formula & symmetry & case & functional & remark & result \\
\hline
V6CrFe5 & Immm & - & r²SCAN & - & states at the Fermi level per eV per atom of its element (V 3d) 0.73; states at the Fermi level per eV per atom of its element (Cr 3d) 0.35; states at the Fermi level per eV per atom of its element (Fe 3d) 0.39 \\
Pd3Cu3Al2 & Pmmm & - & r²SCAN & - & plasma frequency 5.27 eV; rms Fermi velocity 7.31 ×10⁵ m/s; resistivity times mean free path 14.0 ×10⁻¹⁶ Ω m²; lowest plasma frequency 4.28 eV; highest plasma frequency 5.96 eV; resistivity times mean free path along best axis 11.4 ×10⁻¹⁶ Ω m² \\
LaSe2 & C2/m & - & HSE12 & - & lowest optical phonon at the zone centre (negative if imaginary) 56.77 cm⁻¹ \\
Nb7Ba2H2O8 & I4/mmm & - & r²SCAN & - & shear modulus 65 GPa; Young's modulus 158 GPa \\
yavapaiite (KFeS2O8) & - & - & GW (G0W0 from r2SCAN) & - & calculated band gap 4.30 eV \\
2H-MoS2 & - & CB electrons & HSE06 + spin-orbit coupling & - & highest power factor over relaxation time (300 K) 32 ×10¹⁰ W/(m K² s); highest power factor over relaxation time (600 K) 74 ×10¹⁰ W/(m K² s); highest power factor over relaxation time (900 K) 110 ×10¹⁰ W/(m K² s) \\
NiGe14Si17 & Pm & - & r²SCAN & - & states at the Fermi level 0.068 per eV per atom \\
SbSe2S3F & P1 & fixed AsSe2S3F cell & rVV10 & - & mean distance to the nearest neighbour 2.163 Å; mean distance from the Sb site to its first shell of neighbours 2.076 Å \\
ErHg & Pm-3m & (211) surface & r²SCAN & - & surface energy 1.14 J/m2 \\
CuIrTi2 & P4/mmm & - & r²SCAN & - & plasma frequency 3.80 eV; rms Fermi velocity 2.98 ×10⁵ m/s; resistivity times mean free path 11.8 ×10⁻¹⁶ Ω m²; lowest plasma frequency 3.67 eV; highest plasma frequency 4.03 eV; resistivity times mean free path along best axis 10.9 ×10⁻¹⁶ Ω m² \\
Hf3GeO8 & P-43m & Sb(Ge) & r2SCAN with HSE06 band edges & - & transition level above valence band (+1/-1) 4.17 eV; transition level below conduction band (+1/-1) 1.93 eV \\
Co3(C2O4)(SeO3)2 & C2/m & at 300 K & r2SCAN+U & - & lattice thermal conductivity 3.9 W/(m K); isotopically pure lattice thermal conductivity 4.0 W/(m K); lattice thermal conductivity in 100 nm grains 3.0 W/(m K); lattice thermal diffusivity 1.7 mm²/s; isochoric heat capacity 2.36 MJ/(m³ K); heat capacity weighted anharmonic linewidth percent of frequency 2.9 \\
LaCaNS & R3m & - & r²SCAN & signs depend on the cell's orientation & ions' part of the Pockels coefficient (r22) -2.14 pm/V; ions' part of the Pockels coefficient (r33) -3.10 pm/V; ions' part of the Pockels coefficient (r13) -1.75 pm/V; ions' part of the Pockels coefficient (r51) -1.10 pm/V \\
Mo2V3 & R-3m & P = 6 GPa & GGA-PBEsol & - & lowest optical phonon at the zone centre (negative if imaginary) 215.4 cm⁻¹ \\
BiGeTe3 & C2/m & 300 K & r2SCAN+rVV10 & - & cubic forces at classical thermal displacements percent of harmonic 24; four phonon percent of heat carrying phonons scattering 12; tunnelling percent of conductivity 12 \\
(10-10)-oriented CdPdLa surface & P-62m & t_film = 6.6 Å & MGGAC & - & density of states within about 0.2 eV of the Fermi level 0.852 states/eV per atom \\
PdHfBa2O6 & Fm-3m & - & GGA-PBEsol & - & energy of formation -2.55 eV/atom \\
A15 Nb3Te & - & - & r²SCAN & - & phonon-limited resistivity at 300 K 35.1 μΩ cm \\
NiAuZn & I4mm & - & r²SCAN & - & quadrupole coupling size (Zn) 0.687 MHz; highest NQR line (Zn) 0.206 MHz \\
Sr2AuAs2 & C2/m & - & r2SCAN+rVV10 & - & permittivity at 633 nm (ε1) 11; permittivity at 633 nm (ε2) 12 \\
SnCd2SiP4 & I-4 & - & r²SCAN & - & vibrational free energy (50 K) 42 meV/atom; vibrational free energy (100 K) 39 meV/atom; vibrational free energy (200 K) 22 meV/atom; vibrational free energy (298 K) -4 meV/atom; vibrational free energy (600 K) -125 meV/atom; vibrational free energy (1000 K) -343 meV/atom \\
MnBaO2At & Cmcm & - & r2SCAN+U+rVV10 & - & quadrupole coupling size (Mn) 79.5 MHz; highest NQR line (Mn) 23.6 MHz; field gradient Vzz (O) -3.50 ×10²¹ V/m²; field gradient's asymmetry (O) 0.44; quadrupole coupling size (O) 2.17 MHz; highest NQR line (O) 0.627 MHz \\
SnBa4Ge3O12 & P1 & (001) in-plane biaxial strain of +2% & vdW-DF2 & - & calculated smallest direct gap 3.093 eV \\
Mo2CuSbO8 & C2/c & - & HSE06 + spin-orbit coupling & - & undoped conductivity over relaxation time (best conducting, 900 K) 0.0023 ×10¹⁸ per Ω m s; undoped conductivity over relaxation time (second, 900 K) 0.00099 ×10¹⁸ per Ω m s; undoped conductivity over relaxation time (third, 900 K) 0.00023 ×10¹⁸ per Ω m s \\